DFT results

lanthanum gold gallium selenide La₂AuGaSe₅ (Cmc2₁) / HSE / theoretical Eg 1.10 eV
Ru7B3 (P63mc), at 600 K / r²SCAN / third-order anharmonic force in classically sampled thermal configurations as a percent of the harmonic force 24 / percentage contribution of four-phonon processes to the scattering of heat-carrying phonons 9 / tunnelling contribution as a percentage of thermal conductivity 20
AlSb₀.₃₇₅As₀.₆₂₅–CdSe₀.₈₇₅S₀.₁₂₅ heterointerface, strained to GaAs₀.₃₁₂₅Sb₀.₆₈₇₅ (110) / HSE06 + SOC / valence band offset ΔEv (positive if lower in CdSe0.875S0.125) 0.935 eV / theoretical Eg(AlAs₀.₆₂₅Sb₀.₃₇₅) 1.515 eV / theoretical Eg(CdS₀.₁₂₅Se₀.₈₇₅) 1.417 eV
a-Si–N–O (40 at.% Si, 40 at.% N and 20 at.% O), point defect Cl_N / HSE (remark: this method failed its lab check in oxides; a learned potential made the glass; the carrier often lies away from the defect) / σ of ε(+2/+1) − E_VBM over sites 0.53 eV / σ of ε(+1/0) − E_VBM over sites 0.63 eV
BaSr2GaO4F (I4/mcm), electrons / HSE06 + SOC / S (600 K, doping 1e+18 cm⁻³) -462 μV K⁻¹ / S (600 K, doping 1e+19 cm⁻³) -268 μV K⁻¹ / S (600 K, doping 1e+20 cm⁻³) -102 μV K⁻¹
titanium tungsten molybdenum carbide Ti₂WMoC₃ (Cm) / r²SCAN / partial DOS of Ti 3d states at EF per eV and Ti atom 0.32 / partial DOS of W 5d states at EF per eV and W atom 0.60 / partial DOS of Mo 4d states at EF per eV and Mo atom 0.74 / partial DOS of C 2p states at EF per eV and C atom 0.098
P-3m1 Sb2Te(0001) on Fm-3m Yb(111) / r²SCAN+rVV10 / work of separation 1.38 J/m^2 / shortest film–substrate distance 3.01 angstrom
bismuth scandium indium oxide BiScIn₂O₆ (R3) / r²SCAN / n(Bi 6s) per atom summed over filled states 1.8 / mean energy of the filled bismuth 6s states measured from the valence band edge -8.13 eV / n(Bi 6p) per atom summed over filled states 1.3 / mean energy of the filled bismuth 6p states measured from the valence band edge -3.89 eV / n(Sc 3d) per atom summed over filled states 1.1 / mean energy of the filled scandium 3d states measured from the valence band edge -3.06 eV